Calculated properties

Q: What does r²SCAN give for Mg5 Pt1 (Pmma, no. 51)?
A: The hyperbolic bandwidth is 0.00 eV and the average interband contribution to Im(ε) in the 800–2500 nm range is 54.

Task: estimate the r²SCAN with spin–orbit coupling result for holes in Ag2CdSiTeS3 (Cm) (remark: The undoped crystal's own electrons and holes change the coefficient by 10 μV/K or more up to 10¹⁸ per cm³ at 900 K, and the second set's often at heavier doping and lower temperature too. Those values hang on the gap, and on giving electrons and holes the same relaxation time. r2SCAN usually makes a gap too narrow. HSE06 gives these bands a gap of 1.49 eV).
Answer: Seebeck coefficient at room temperature and a carrier concentration of 1e+18 cm⁻³ 571 μV K⁻¹, Seebeck coefficient at room temperature and a carrier concentration of 1e+19 cm⁻³ 374 μV K⁻¹, Seebeck coefficient at room temperature and a carrier concentration of 1e+20 cm⁻³ 189 μV K⁻¹ and Seebeck coefficient at room temperature and a carrier concentration of 1e+21 cm⁻³ 54 μV K⁻¹

Task: estimate the r²SCAN with spin–orbit coupling result for electrons in SiPN3 (P21).
Answer: Seebeck coefficient at room temperature and a carrier concentration of 1e+18 cm⁻³ -590 μV K⁻¹, Seebeck coefficient at room temperature and a carrier concentration of 1e+19 cm⁻³ -392 μV K⁻¹, Seebeck coefficient at room temperature and a carrier concentration of 1e+20 cm⁻³ -199 μV K⁻¹ and Seebeck coefficient at room temperature and a carrier concentration of 1e+21 cm⁻³ -65 μV K⁻¹

Task: estimate the r²SCAN+U result for Ca1 F7 Ni1 Y1 (P21/m, no. 11).
Answer: ρ_calc 4.08 g/cm3 and formation energy ΔEcp relative to the most competing phases 58 meV per atom

Q: What does band alignment (HSE06, as a correction to r²SCAN+rVV10) give for the (001) face of Bi2O2Se (bismuth oxyselenide) (I4/mmm, no. 139) (remark: about 1.2 eV more on a face of like energy)?
A: The ΔEc relative to CdTe (HSE06, most stable surface) is -0.56 eV.

Task: estimate the r²SCAN+rVV10 result for a (103)-oriented As2 O1 Sr4 surface (I4/mmm, no. 139) (a half layer of Sr termination above As).
Answer: energy separation of unfilled surface states below the conduction-band bottom 0.74 eV and mean of the two principal surface stresses (tension positive) 0.1 N/m

Q: What does HSE give for interstitial B diffusion in GaN (gallium(III) nitride) (q = +1) (remark: this method missed its lab check)?
A: The ΔEm for migration in the (0 0 1) plane is 1.33 eV.

Task: estimate the DD-r²SCANH result for Al1 Ba1 F1 O4 Sr2 (I4/mcm, no. 140).
Answer: calculated widest gap in the density of states around EF 7.779 eV and calculated energy gap between occupied and unoccupied states 7.779 eV

Task: estimate the r²SCAN result for Al3 Mg3 Pd1 Si2 (P-62m, no. 189).
Answer: resistivity–mean free path product along the worst axis 25.6 ×10⁻¹⁶ Ω m²

Q: What does r²SCAN give for NaYF4 (sodium yttrium fluoride) (P4/mmm, no. 123)?
A: The E_hull is 19 meV per atom, the cohesive energy is 5.44 eV atom⁻¹ and the ρ_calc is 3.99 g/cm3.
When NaYF4 (β, fluorite structure, Fm-3m) is measured, the density is 3.87 g/cm³ (298 K).

Q: What does PBEsol+DMFT at 600 K give for Ti4O7 (P1)?
A: The proportion of states on the magnetic ions at the poorer edge of the DMFT band gap, defined as 0 if the gap is absent or set by a broad band is 71 %.

Task: estimate the BLYP result for Ba2 Ir1 O6 Pt1 (Fm-3m, no. 225).
Answer: formation energy per atom -1.61 eV atom⁻¹

Task: estimate the r²SCAN result for Ca1 La2 O6 Pd1 (P21/c, no. 14) (temperature: 600 K).
Answer: wavenumber below which vibrational modes carry 50% of the heat current 50 1/cm and wavenumber below which vibrational modes carry 90% of the heat current 178 1/cm

Task: estimate the r²SCAN+rVV10 result for Rh1 Si1 Te3 (R-3, no. 148).
Answer: calculated monolayer band gap 0.90 eV, calculated minimum direct band gap of the monolayer 1.32 eV and calculated energy gap of an isolated layer including spin–orbit effects 0.65 eV

Task: estimate the DFT-LDA result for Ga1 O6 Sb1 Sn1 (P42nm, no. 102) (elements: metals).
Answer: minimum anti-site pair energy 0.24 eV

Q: What does r²SCAN give for Fe3 Pd6 Pt1 (P21/m, no. 11)?
A: The plasma frequency ωp is 3.92 eV, the rms electron group velocity at EF is 4.01 ×10⁵ m/s, the figure of merit ρ0λ is 18.3 ×10⁻¹⁶ Ω m², the plasma frequency along the direction where it is lowest is 3.78 eV, the ħω_p (max) is 4.15 eV and the best-axis ρλ is 15.8 ×10⁻¹⁶ Ω m².

Q: What does r²SCANh give for Ag2ZnSiS4 (I-4)?
A: The total magnetic moment per atom is 0.00 μ_B/atom.

Task: estimate the r²SCAN result for YMg3Pd12 (P4/mmm).
Answer: main component Vzz of the EFG tensor at Y -0.72 ×10²¹ V/m² and electric field gradient asymmetry η at the yttrium nucleus 0.00

Q: What does HSE give for F6 Hg1 Na1 Rb2 (I4/mmm, no. 139)?
A: The highest Hg on-site moment magnitude within atom-centered spheres is 0.37 μ_B and the highest F on-site moment magnitude within atom-centered spheres is 0.17 μ_B.

Q: What does r²SCAN give for Ag2 Pd2 Sr7 (Imm2, no. 44)?
A: The plasma frequency ωp is 2.63 eV, the rms electron group velocity at EF is 4.08 ×10⁵ m/s, the figure of merit ρ0λ is 30.6 ×10⁻¹⁶ Ω m², the plasma frequency along the direction where it is lowest is 2.49 eV, the ħω_p (max) is 2.71 eV and the best-axis ρλ is 27.7 ×10⁻¹⁶ Ω m².

Q: What does r²SCAN+rVV10 give for C4H9NOS2 (P-1, no. 2)?
A: The main component Vzz of the EFG tensor at O is 22.3 ×10²¹ V/m², the electric field gradient asymmetry η at the oxygen nucleus is 0.85, the magnitude of CQ(O) is 13.8 MHz, the highest O NQR frequency is 3.74 MHz, the main component Vzz of the EFG tensor at N is -13.0 ×10²¹ V/m² and the electric field gradient asymmetry η at the nitrogen nucleus is 0.69.

Q: What does r²SCAN with spin–orbit coupling give for Al2 Ba2 P4 Sr1 (C2/m, no. 12)?
A: The spin-splitting energy ΔE (VB) is 0.00 meV, the spin-splitting coefficient αVB is 0.00 eV Å, the conduction-band spin splitting is 0.00 meV and the conduction band spin splitting parameter αc is 0.00 eV Å.

Q: What does r²SCAN give for W3Mo8 (C2/m)?
A: The mean Bader atomic volume of tungsten is 16.8 Å³ and the mean Bader atomic volume of molybdenum is 15.3 Å³.

Task: estimate the r²SCAN result for Sr2CuN (Cmcm).
Answer: magnitude of CQ(N) 0.292 MHz and highest N NQR frequency 0.241 MHz